r2SCAN+rVV10 predicts that SbAsTe<sub>3</sub> (Pnma, orthorhombic) has an elastic constant (C44) of 13.4 GPa, an elastic constant (C55) of 9.0 GPa and an elastic constant (C66) of 30.4 GPa.
DFT-r2SCAN gives LaIr<sub>2</sub>GaSi (P4/nmm, tetragonal) an elastic constant (C11) of 210 GPa, an elastic constant (C12) of 161 GPa, an elastic constant (C13) of 125 GPa, an elastic constant (C33) of 227 GPa, an elastic constant (C44) of 66.5 GPa and an elastic constant (C66) of 61.3 GPa.
DFT-r2SCAN predicts that BaTi(AsO<sub>4</sub>)<sub>2</sub> (C2/m, monoclinic) has an elastic constant (C46) of -11.6 GPa.
r2SCAN+U predicts that BiNiB<sub>3</sub>O<sub>7</sub> (Aem2, orthorhombic) has an elastic constant (C44) of 106 GPa, an elastic constant (C55) of 77.2 GPa and an elastic constant (C66) of 98.7 GPa.
r2SCAN+rVV10 gives ZnInAlTeSe<sub>3</sub> (P1, triclinic) an elastic constant (C45) of -0.5 GPa, an elastic constant (C46) of 0.4 GPa and an elastic constant (C56) of 1.3 GPa.
DFT-r2SCAN predicts that Ca<sub>2</sub>InS<sub>4</sub> (P-1, triclinic) has an elastic constant (C45) of -0.1 GPa, an elastic constant (C46) of -0.8 GPa and an elastic constant (C56) of 0.3 GPa.
DFT-r2SCAN gives La<sub>2</sub>RuSn<sub>4</sub> (Amm2, orthorhombic) an elastic constant (C44) of 26.0 GPa, an elastic constant (C55) of 25.5 GPa and an elastic constant (C66) of 39.2 GPa.
DFT-r2SCAN predicts that Ca<sub>2</sub>Ir<sub>2</sub>ZnGe<sub>3</sub> (Cm, monoclinic) has an elastic constant (C44) of 64.4 GPa, an elastic constant (C55) of 40.1 GPa, an elastic constant (C66) of 28.5 GPa, an elastic constant (C15) of -3.2 GPa, an elastic constant (C25) of 1.7 GPa and an elastic constant (C35) of 2.4 GPa.
DFT-r2SCAN predicts that YMg<sub>2</sub>Cu<sub>2</sub> (I4/mmm, tetragonal) has an elastic constant (C11) of 79.7 GPa, an elastic constant (C12) of 63.2 GPa, an elastic constant (C13) of 52.2 GPa, an elastic constant (C33) of 110 GPa, an elastic constant (C44) of 31.2 GPa and an elastic constant (C66) of 46.0 GPa.
DFT-r2SCAN predicts that HfRhAs (Pnma, orthorhombic) has an elastic constant (C11) of 275 GPa, an elastic constant (C12) of 153 GPa, an elastic constant (C13) of 133 GPa, an elastic constant (C22) of 286 GPa, an elastic constant (C23) of 151 GPa and an elastic constant (C33) of 331 GPa.
r2SCAN+rVV10 gives CsPtO<sub>2</sub> (Cmcm, orthorhombic) an elastic constant (C44) of 12.0 GPa, an elastic constant (C55) of 5.2 GPa and an elastic constant (C66) of 5.6 GPa.
DFT-r2SCAN predicts that LaIrAs2 (Cmcm) has an elastic constant (C44) of 36.9 GPa, an elastic constant (C55) of 41.6 GPa and an elastic constant (C66) of 52.0 GPa.
DFT-r2SCAN gives ScHfTi<sub>2</sub>As<sub>2</sub> (I4mm, tetragonal) an elastic constant (C11) of 196 GPa, an elastic constant (C12) of 111 GPa, an elastic constant (C13) of 74.8 GPa, an elastic constant (C33) of 266 GPa, an elastic constant (C44) of 81.5 GPa and an elastic constant (C66) of 125 GPa.
r2SCAN+rVV10 gives Mn<sub>2</sub>SnS<sub>6</sub> (C2/m, monoclinic) an elastic constant (C46) of 16.5 GPa.
r2SCAN+U gives Ag2CuFeO4 (P2/m) an elastic constant (C46) of 0.0 GPa.
DFT-r2SCAN predicts that TiNiZn (Cmcm, orthorhombic) has an elastic constant (C44) of 21.0 GPa, an elastic constant (C55) of 96.0 GPa and an elastic constant (C66) of 96.7 GPa.